crystal	symmetry	system	method	result	lab value
tetragonal LiTlHg₂S₄	I-42m	-	r²SCAN+rVV10	electron density-of-states effective mass 0.13 m0; electron effective density of states (Nc) at 300 K 1.2e+18 cm^-3; CB1–CB2 separation 2.17 eV; hole effective mass mh* 0.79 m0; hole density-of-states effective mass 1.5 m0; effective density of states at the valence band edge at 300 K 4.5e+19 cm^-3	-
hexagonal TiTaSi	P-62m	-	DFT (r2SCAN)	mean atomic volume 15.6 A^3/atom	-
monoclinic SrI₂·2H₂O	C2/c	-	DFT (r2SCAN)	energy above the ground-state hull 3 meV per atom; crystal binding energy relative to isolated atoms 3.53 eV atom⁻¹; ρ 4.01 g/cm^3; ΔEf with SOC -1.373 eV atom⁻¹	SrI2(H2O)2 (phase not stated): formation enthalpy -1182.4 kJ/mol
stannite-type Ag₂ZnGeS₄	-	-	DFT (r2SCAN)	shear modulus 21 GPa; Young's modulus 56 GPa	-
orthorhombic ThSeF₂	Pmmn	in the ThSF₂ lattice	DFT-PBEsol	lowest Γ-point phonon frequency excluding acoustic modes (imaginary reported as negative) 80.15 cm-1	-
orthorhombic Er₃Cu₄Sn₄	Immm	-	DFT (r2SCAN)	free-carrier plasma energy without interband screening 3.22 eV; minimum principal-axis bare plasma energy ħω_p,min 2.56 eV; lowest bulk plasmon energy 14.34 eV; solar absorptance αs (opaque) 49 %; luminous transmittance of a 10 nm thick film 24 %; energy width ΔE of the hyperbolic window 0.00 eV	-
tetragonal YCoRuB₂	I-4m2	-	DFT (r2SCAN)	400–700 nm absorption cross section per volume of a sphere in water in the small-particle limit 17 μm²/μm³; 700–1350 nm absorption cross section per volume of a sphere in water in the small-particle limit 7.1 μm²/μm³	-
orthorhombic ScZrAg₆	Pmm2	-	DFT (r2SCAN)	free-carrier plasma energy without interband screening 3.72 eV; minimum principal-axis bare plasma energy ħω_p,min 3.22 eV; lowest bulk plasmon energy 9.98 eV; plasmonic FOM (−Re ε/Im ε) at 633 nm 0.16; solar absorptance αs (opaque) 42 %; luminous transmittance of a 10 nm thick film 33 %	-